tetragonal barium scandium niobium oxide Ba2ScNbO6 [P4/mmm] by PBE -> unit cell volume (Z = 1) 143.1 Å³
rhombohedral gallium phosphide Ga4P3 [R-3m] by rev-vdW-DF2 -> unit cell volume (hexagonal axes, Z = 3) 370.5 Å³
In2NAs [R3m] by PBE -> volume of the unit cell (hexagonal axes, Z = 3) 267.5 Å³
tetragonal CuAuAs2O2Se2 [P-4m2] by PBEsol -> volume of the unit cell 121.5 Å³, number of atoms in the cell 8, volume per atom 15.19 Å³
Bi2S3 [P31c] by MACE-MPA-0 (machine-learned potential) -> conventional cell volume 542.7 Å³, number of atoms in the cell 20
trigonal Hg6S2Se3Te [P3m1] by PBEsol -> unit cell volume 342.6 Å³, number of atoms in the cell 12, volume per atom 28.55 Å³
cubic niobium germanide NbGe [Fm-3m] by SevenNet-0 (machine-learned potential) -> unit-cell volume (8 atoms) 141.2 Å³
SrFI [P4/nmm] by rev-vdW-DF2 -> unit cell volume 161.5 Å³, number of atoms in the cell 6, volume per atom 26.92 Å³
triclinic ruthenium tetraphosphide by optB86b-vdW -> conventional cell volume (15 atoms) 234.9 Å³
tetragonal Mn2AgAu intermetallic [I4/mmm] by r²SCAN -> cell volume V 131.8 Å³, number of atoms in the cell 8
villiaumite (sodium fluoride) by PBEsol -> unit cell volume 99.14 Å³, number of formula units Z 4
CsAg2I3 [Immm] by M06-SX -> volume of the conventional unit cell (12 atoms) 470.5 Å³, volume per atom 39.21 Å³
tetragonal hafnium copper silicide HfCu2Si2 [I4/mmm] by SevenNet-0 (machine-learned potential) -> volume of the unit cell 142.4 Å³, number of formula units Z 2, volume per atom 14.24 Å³
AgInTe2 [Pna21] by r2SCAN+D3(BJ)-ATM -> conventional cell volume 538.0 Å³, number of formula units Z 4, volume per atom 33.63 Å³
CuIn2 [R-3m] by HSE06 -> cell volume (hexagonal axes) 192.1 Å³, number of atoms in the cell 9
rhombohedral hafnium platinum sulfide Hf3PtS8 [R-3m] by PBE -> volume of the unit cell (hexagonal axes) 804.0 Å³, number of atoms in the cell 36
monoclinic GaAlCuAgSe4 [Pm] by revTPSS -> unit cell volume (8 atoms) 185.5 Å³
rhombohedral Mg3ZrFe8 intermetallic [R3m] by r²SCAN -> cell volume V (hexagonal axes, 36 atoms) 520.9 Å³
tetragonal ordered GaP0.25As0.5Sb0.25 [P-42m] by PET-OMat-S (machine-learned potential) -> cell volume V 196.4 Å³, number of atoms in the cell 8
V2CP MAX phase by r²SCAN -> cell volume V (Z = 2) 88.16 Å³
tetragonal ordered GeS0.75Se0.25 [I4/mmm] by PET-MAD-S 1.6 (machine-learned potential) -> cell volume V 328.9 Å³, number of atoms in the cell 16
tetragonal hafnium titanium platinum antimonide HfTi2Pt4Sb4 [I-42m] by PBE0-1/3+SOC -> cell volume V 471.3 Å³, number of formula units Z 2
monoclinic ordered In0.25Ga0.25Al0.5P0.5Sb0.25As0.25 [Cm] by PET-OMat-S+D3(BJ) (machine-learned potential) -> unit cell volume 385.2 Å³, number of atoms in the cell 16
monoclinic LaRuIn intermetallic [C2/m] by r²SCAN -> volume of the conventional unit cell (Z = 4) 286.8 Å³